## orthorhombic Sr2MgSb2 (space group Cmc2_1)
r²SCAN+rVV10 results
bulk over shear modulus: 1.64
longitudinal sound speed: 3.81 km/s
transverse sound speed: 2.21 km/s
mean sound speed: 2.45 km/s
Debye temperature: 226 K
minimum lattice thermal conductivity: 0.44 W/(m K)

## rhombohedral CaNiPt3O8 (space group R-3m)
r²SCAN+U results
vibrational free energy (50 K): 71 meV/atom
vibrational free energy (100 K): 70 meV/atom
vibrational free energy (200 K): 62 meV/atom
vibrational free energy (298 K): 47 meV/atom
vibrational free energy (600 K): -34 meV/atom
vibrational free energy (1000 K): -195 meV/atom

## orthorhombic Cu3Ge (001) on a monoclinic PaOBr3 (10-1) substrate
r²SCAN+rVV10 results
shortest distance across: 2.43 Å
interface dipole: -0.84 eV

## amorphous ZnSnO3, holes trapped by the film itself
DFT-HSE06 results
remark: this method missed its lab check; a learned potential made the glass
standard deviation over sites of the vertical level above valence band (charge +1 to 0): 0.14 eV

## In7Al (space group Fm-3m)
DFT-r2SCAN results
plasma frequency: 10.48 eV
rms Fermi velocity: 15.3 ×10⁵ m/s
resistivity times mean free path: 7.30 ×10⁻¹⁶ Ω m²

## hexagonal Co3Pd (space group P-6m2)
RPA@PBEsol results
remark: doubtful: it includes the strain energy of another functional's geometry
energy of formation: 0.03 eV/atom

## hexagonal V5Ge3 (space group P6_3/mcm), +3% (0001) biaxial strain
DFT-r2SCAN results
remark: doubtful
lattice constant a: 7.481 Å
lattice constant c: 4.919 Å
density: 6.584 g/cm³
mean distance to the nearest neighbour: 2.524 Å
shortest distance from Ge to its first shell of neighbours: 2.545 Å
longest distance from Ge to its first shell of neighbours: 2.991 Å
experiment: unstrained V5Ge3 (D8_8 type, P63/mcm): a = 7.273, c = 4.958 Å (hot-pressed specimen with 40 at-% Ge, X-ray diffraction)

## MnRh2Al3 (space group P4/mmm), +1.5% biaxial strain in the (001) plane
DFT-PBEsol results
lowest optical phonon at the zone centre (negative if imaginary): 120.1 cm⁻¹